Calculated properties

When TaVC2 (No. 59) is calculated with PBEsol+DMFT, the electronic heat capacity coefficient γ is 5.184 mJ/(mol K²). When NbWSSe3 (No. 156) (-1.6% biaxial strain in the (0001) plane) is calculated with PBEsol+DMFT, the electronic heat capacity coefficient γ is 8.160 mJ/(mol K²).